Task: estimate the DFT-LDA result for magnesium zinc oxide (MgZn$_{2}$O$_{3}$) [Fmmm, #69].
Answer: unit cell volume 221.4 Å³ and number of atoms in the cell 24

Task: estimate the r²SCAN result for AlO(OH) [I4/m].
Answer: unit cell volume (32 atoms) 281.6 Å³

Task: estimate the r²SCAN+rVV10 result for Na3LiBe4F12 [Ia-3].
Answer: cell volume V 1483 Å³ and number of formula units Z 8

Q: What does optB88-vdW give for francium molybdenum silver iodide (Fr$_{2}$MoAgI$_{6}$) [Fm$\bar{3}$m, #225]?
A: The volume of the conventional unit cell (40 atoms) is 1600 Å³.

Task: estimate the EAM (force field) result for Au$_{2}$Al intermetallic [C2/c, #15].
Answer: unit cell volume 205.0 Å³ and number of atoms in the cell 12

Task: estimate the DFT-LDA result for TaPt intermetallic [P4/mmm, #123].
Answer: conventional cell volume 31.08 Å³ and number of atoms in the cell 2

Q: What does r²SCAN give for strontium niobium vanadium oxide (SrNb$_{2}$V$_{2}$O$_{11}$) [Cm, #8]?
A: The unit cell volume is 474.6 Å³, the number of atoms in the cell is 32 and the volume per atom is 14.83 Å³.

Q: What does r²SCAN give for NbRh$_{4}$Zn$_{3}$ intermetallic [P4/mmm, #123]?
A: The volume of the conventional unit cell is 111.1 Å³ and the number of atoms in the cell is 8.

Q: What does r²SCAN give for CoIn4 [Pm-3m]?
A: The unit-cell volume (5 atoms) is 121.7 Å³ and the volume per atom is 24.34 Å³.

Task: estimate the r²SCAN result for Na$_{2}$GeO$_{3}$ [C2/m, #12].
Answer: volume of the conventional unit cell 249.6 Å³ and number of formula units Z 4

Task: estimate the GGA-PBEsol result for La$_{4}$RuCuAu$_{2}$ intermetallic [Pmm2, #25].
Answer: cell volume (Z = 1) 200.4 Å³ and volume per atom 25.05 Å³

Task: estimate the GGA-PBEsol result for zinc cadmium tungsten nitride (ZnCd$_{2}$WN$_{4}$) [Pc, #7].
Answer: volume of the conventional unit cell 224.8 Å³ and number of formula units Z 2

Task: estimate the MACE-MPA-0 (machine-learned potential) result for barium silicide (BaSi) [Cmcm, #63].
Answer: unit cell volume 252.9 Å³ and number of atoms in the cell 8

Task: estimate the r²SCAN result for TiIr2Zn [Fm-3m].
Answer: volume of the conventional unit cell (16 atoms) 224.8 Å³ and volume per atom 14.05 Å³

Q: What does r²SCAN give for HfTi$_{5}$B$_{4}$N$_{4}$ [R$\bar{3}$m, #166]?
A: The cell volume V (hexagonal axes) is 394.4 Å³, the number of formula units Z is 3 and the volume per atom is 9.390 Å³.

Task: estimate the MACE-MPA-0 (machine-learned potential) result for tungsten molybdenum chromium nitride (W$_{2}$MoCrN$_{4}$) [P$\bar{3}$m1, #164].
Answer: unit cell volume 77.45 Å³ and number of formula units Z 1

Q: What does r²SCAN give for KB$_{3}$H$_{3}$ [Fm$\bar{3}$m, #225]?
A: The unit cell volume (Z = 8) is 677.6 Å³ and the volume per atom is 12.10 Å³.

Q: What does r²SCAN+rVV10 give for TiSnCl6 [R-3]?
A: The cell volume (hexagonal axes) is 598.3 Å³, the number of formula units Z is 3 and the volume per atom is 24.93 Å³.

Task: estimate the r²SCAN result for BaSr3Au4Sn4 [C2/m].
Answer: conventional cell volume 688.3 Å³ and number of formula units Z 2

Q: What does optB88-vdW give for hexagonal InGaO$_{3}$ [P6$_{3}$/mmc, #194]?
A: The unit cell volume is 120.6 Å³ and the number of formula units Z is 2.

Task: estimate the r²SCAN+rVV10 result for Tl2CuNpCl8 [P2/m].
Answer: unit-cell volume (Z = 1) 346.9 Å³ and volume per atom 28.91 Å³

Task: estimate the GGA-PBEsol result for MgZn2SSe2 [Imm2].
Answer: unit cell volume 269.5 Å³ and number of formula units Z 2

Q: What does r²SCAN give for Rb$_{2}$Zr$_{6}$O$_{6}$N$_{3}$ [P6$_{3}$/mcm, #193]?
A: The unit cell volume is 505.2 Å³ and the number of atoms in the cell is 34.

Task: estimate the SG4 result for gallium bismuth telluride (GaBiTe$_{2}$) [C2/m, #12].
Answer: cell volume V 231.9 Å³, number of atoms in the cell 8 and volume per atom 28.99 Å³

Q: What does MACE-MPA-0 (machine-learned potential) give for sodium oxide (Na$_{2}$O) [P6$_{3}$/mmc, #194] (remark: doubtful: it relaxed to a cell whose proportions differ from the given one's by over 8%)?
A: The cell volume V is 143.2 Å³ and the number of formula units Z is 2.

Q: What does r²SCAN give for cesium sodium mercury fluoride (CsNaHgF$_{6}$) [P312, #149]?
A: The unit cell volume (9 atoms) is 189.0 Å³.

Q: What does MACE-MPA-0 (machine-learned potential) give for barium strontium calcium oxide (BaSr$_{2}$Ca$_{3}$O$_{6}$) [C2, #5]?
A: The unit cell volume is 478.9 Å³, the number of atoms in the cell is 24 and the volume per atom is 19.95 Å³.

Task: estimate the r²SCAN+rVV10 result for Hg$_{2}$BO$_{3}$ [C2/m, #12].
Answer: cell volume V 368.9 Å³ and number of formula units Z 4

Task: estimate the PBE+D3 result for columbite CoNb$_{2}$O$_{6}$ (remark: D3 may have made this false).
Answer: conventional cell volume 408.2 Å³ and number of atoms in the cell 36

Task: estimate the GGA-PBEsol result for cesium erbium sulfide (CsErS$_{4}$) [P4/nbm, #125] (remark: not the ground state).
Answer: conventional cell volume 291.4 Å³, number of formula units Z 2 and volume per atom 24.28 Å³

Task: estimate the HSE result for Sr$_{4}$Mg$_{2}$B$_{3}$C$_{9}$O$_{15}$N$_{9}$ [R3, #146].
Answer: unit cell volume (hexagonal axes, Z = 3) 1354 Å³

Q: What does rigid-ion Morse (force field) give for MgZnGe$_{2}$O$_{6}$ [R3, #146]?
A: The conventional cell volume (hexagonal axes) is 294.8 Å³ and the number of formula units Z is 3.